orthorhombic F7Rb2Zn2 in Cmmm was studied in DFT-r2SCAN, where its electronic density of states at the Fermi level N(E_F) equals 0.11 per eV per atom. Within r²SCAN+rVV10, tetragonal Ba2Bi2Sr in P4/mbm is found to have an electronic density of states at the Fermi level N(E_F) of 0.081 per eV per atom. Within DFT-r2SCAN, Ca2Ni12Si7 in P-6 is found to have an electronic density of states at the Fermi level N(E_F) of 0.57 per eV per atom. Within DFT-r2SCAN, rhombohedral AlMo3Nb3Sn in R3 is found to have an electronic density of states at the Fermi level N(E_F) of 0.50 per eV per atom. monoclinic AsSc3Te2 in C2/m was studied in DFT-r2SCAN, where its electronic density of states at the Fermi level N(E_F) equals 0.58 per eV per atom. Within DFT-r2SCAN, orthorhombic Cu2SrZn in Pmmn is found to have an electronic density of states at the Fermi level N(E_F) of 0.47 per eV per atom. orthorhombic FePd5Pt2 in Pbam was studied in DFT-r2SCAN, where its electronic density of states at the Fermi level N(E_F) equals 0.86 per eV per atom. tetragonal InNp2Rh2 in P4/mbm was studied in DFT-r2SCAN, where its electronic density of states at the Fermi level N(E_F) equals 0.76 per eV per atom. Within DFT-r2SCAN, cubic Ga12Ho4Ni in Im-3m is found to have an electronic density of states at the Fermi level N(E_F) of 0.17 per eV per atom. Within DFT-r2SCAN, orthorhombic IrNbPdTa in Pmmm is found to have an electronic density of states at the Fermi level N(E_F) of 0.71 per eV per atom. Within DFT-r2SCAN, tetragonal In5NiTi in P4/mmm is found to have an electronic density of states at the Fermi level N(E_F) of 0.33 per eV per atom. Within DFT-r2SCAN, Co2NiPt3 in Cmmm is found to have an electronic density of states at the Fermi level N(E_F) of 0.75 per eV per atom. Within DFT-r2SCAN, trigonal Co2NiTi3 in P-3m1 is found to have an electronic density of states at the Fermi level N(E_F) of 0.66 per eV per atom. Within DFT-r2SCAN, cubic LaO6PtRa2 in Fm-3m is found to have an electronic density of states at the Fermi level N(E_F) of 0.56 per eV per atom. Within DFT-r2SCAN, orthorhombic AgCaO2 in Pmma is found to have an electronic density of states at the Fermi level N(E_F) of 0.22 per eV per atom. Within r²SCAN+rVV10, monoclinic As4Sr2YZr in P2/m is found to have an electronic density of states at the Fermi level N(E_F) of 0.35 per eV per atom. Within DFT-r2SCAN, tetragonal GeNb2SiY2 in P4mm is found to have an electronic density of states at the Fermi level N(E_F) of 0.33 per eV per atom. BaMgBi3 in Pbcm was studied in r²SCAN+rVV10, where its electronic density of states at the Fermi level N(E_F) equals 0.34 per eV per atom. tetragonal CrNb2W in P4/mmm was studied in DFT-r2SCAN, where its electronic density of states at the Fermi level N(E_F) equals 0.74 per eV per atom. Within DFT-r2SCAN, orthorhombic C2CoYb in Amm2 is found to have an electronic density of states at the Fermi level N(E_F) of 0.44 per eV per atom. Within DFT-r2SCAN, tetragonal PdRh4Ru in P4/mmm is found to have an electronic density of states at the Fermi level N(E_F) of 1.34 per eV per atom. Within DFT-r2SCAN, tetragonal Cu2PSiSr in I4mm is found to have an electronic density of states at the Fermi level N(E_F) of 0.22 per eV per atom. Within DFT-r2SCAN, monoclinic Mg2MnN4Nb in P2/m is found to have an electronic density of states at the Fermi level N(E_F) of 0.19 per eV per atom. MgTiPd in P4/nmm was studied in DFT-r2SCAN, where its electronic density of states at the Fermi level N(E_F) equals 0.55 per eV per atom. Within r²SCAN+rVV10, orthorhombic Ba5Bi6Sr5 in Amm2 is found to have an electronic density of states at the Fermi level N(E_F) of 0.004 per eV per atom. Within DFT-r2SCAN, hexagonal In3Zr4 in P6/mmm is found to have an electronic density of states at the Fermi level N(E_F) of 0.35 per eV per atom. Within DFT-r2SCAN, FeIr3Al2 in P4/mmm is found to have an electronic density of states at the Fermi level N(E_F) of 0.22 per eV per atom. Within DFT-r2SCAN, orthorhombic Ba5InPt2 in Immm is found to have an electronic density of states at the Fermi level N(E_F) of 0.87 per eV per atom. Within DFT-r2SCAN, Y5Tl4In in P4/mmm is found to have an electronic density of states at the Fermi level N(E_F) of 0.62 per eV per atom. hexagonal MoZn3 in P63/mmc was studied in DFT-r2SCAN, where its electronic density of states at the Fermi level N(E_F) equals 0.16 per eV per atom. Within DFT-r2SCAN, orthorhombic Ag7LaZn5 in Imm2 is found to have an electronic density of states at the Fermi level N(E_F) of 0.38 per eV per atom. monoclinic Ni3P2 in C2/m was studied in DFT-r2SCAN, where its electronic density of states at the Fermi level N(E_F) equals 0.44 per eV per atom.